Computed values

According to r²SCAN + spin-orbit coupling, CuBO₂ [I4̄2d, no. 122] (remark: The undoped crystal's own electrons and holes change the coefficient by 10 μV/K or more up to 10¹⁹ per cm³ at 900 K, and the second set's often at heavier doping and lower temperature too. Those values, of which some even have their sign reversed, hang on the gap, and on giving electrons and holes the same relaxation time. r2SCAN usually makes a gap too narrow. HSE06 gives these bands a gap of 2.85 eV; The holes are so heavy that they may hop rather than move in bands, which the calculation assumes) has a undoped Seebeck coefficient with scattering by density of states (900 K) of -545 μV/K.
At the r²SCAN+rVV10 with HSE06 band edges level, interstitial H in Cd2Sn2AsP3 [C2] (in the growth that favours it most) shows a formation energy with Fermi level at valence band top (charge +1) of 0.69 eV, a formation energy with Fermi level at valence band top (charge 0) of 1.65 eV and a formation energy with Fermi level at valence band top (charge -1) of 2.83 eV.
According to r2SCAN, CrRu₄Ga₃ [I4/mmm, no. 139] has a plasma frequency of 4.76 eV, a rms Fermi velocity of 3.99 ×10⁵ m/s, a resistivity times mean free path of 10.2 ×10⁻¹⁶ Ω m², a lowest plasma frequency of 4.07 eV, a highest plasma frequency of 5.07 eV and a resistivity times mean free path along best axis of 9.20 ×10⁻¹⁶ Ω m².
At the HSE06+D3 level, TeAsBr [C2/m, no. 12] shows a calculated smallest direct gap of 1.430 eV, a shear modulus (Hill average) of 6.94 GPa, a Young's modulus (Hill average) of 18.51 GPa and a Poisson's ratio (Hill average) of 0.335.
According to PET-OMat-S (machine-learned potential), Co8Al3C [P422] has a lowest optical phonon at the zone centre (negative if imaginary) of 51.37 cm⁻¹.
According to r²SCAN+U, β2-Na₂UF₆ has an energy above hull of 18 meV/atom and a density of 5.79 g/cm³. When it is measured, the density is 5.74 g/cm³ (β2, hexagonal, X-ray diffraction).
According to r2SCAN, Cd2OS [Cm] has a mean on site force constant (Cd) of 115 N/m, a mean on site force constant (O) of 143 N/m and a mean on site force constant (S) of 125 N/m.
At the GW (G₀W₀@r²SCAN) level, Cs₄ClI₃ [Cmmm, no. 65] shows a calculated widest gap near the Fermi level of 6.066 eV and a calculated gap between filled and empty levels of 6.066 eV.
According to r2SCAN, Zr₂Ru₅GaB₂ [P4/mbm, no. 127] has a mean Bader charge (Zr) of 1.70 e, a mean Bader charge (Ru) of -0.59 e, a mean Bader charge (Ga) of 0.26 e and a mean Bader charge (B) of -0.36 e.
At the r2SCAN level, Bi₂O₂Te (bismuth oxytelluride) [I4/mmm, no. 139] shows a volume of 20 Å³/atom.
At the r2SCAN level, CeRuSn [C2/m, no. 12] shows a unscreened plasma energy of free electrons of 1.64 eV, a least unscreened plasma energy over polarisations of 1.26 eV, a lowest plasmon of 13.74 eV, a sunlight absorbed by an opaque piece of 49 %, a daylight through a 10 nm film of 23 % and a width of hyperbolic range of 0.00 eV.
According to r2SCAN, Ba₂Ru₂As₂N [C2/m, no. 12] has a quadrupole coupling size (Ru) of 25.9 MHz, a highest NQR line (Ru) of 7.67 MHz, a field gradient Vzz (As) of -6.47 ×10²¹ V/m², a field gradient's asymmetry (As) of 0.17, a quadrupole coupling size (As) of 48.6 MHz and a highest NQR line (As) of 24.4 MHz.
At the r²SCAN+rVV10 level, CsK2Pt3P2 [R-3m] shows an interband ε2 (3 eV) of 5.6 and an interband ε2 (5 eV) of 4.6.
At the HSE06 level, Fr₅AuH₄ [Immm, no. 71] shows a calculated least direct gap of 2.24 eV, a calculated band gap with spin-orbit coupling of 2.16 eV and a calculated least direct gap with spin-orbit coupling of 2.16 eV.
According to r²SCAN with HSE06 band edges, interstitial Ni in 2H-BaNiO3 [P63/mmc] has a unpaired electrons (charge +2) of 0.00, a unpaired electrons (charge +1) of 1, a unpaired electrons (charge 0) of 0.00, a unpaired electrons (charge -1) of 1 and a unpaired electrons (charge -2) of 4.
At the PBEsol level, GaAlP₂ [P3m1, no. 156] (sheared by +2.4% between the [11̄00] and [0001] axes) shows a lowest optical phonon at the zone centre (negative if imaginary) of 86.17 cm⁻¹, a mean lattice thermal conductivity at 300 K of 48.48 W/(m K), a lattice thermal conductivity across the c axis at 300 K of 52.24 W/(m K), a lattice thermal conductivity along the c axis at 300 K of 40.96 W/(m K) and a mean lattice thermal conductivity at 300 K with a single isotope of each element of 49.56 W/(m K).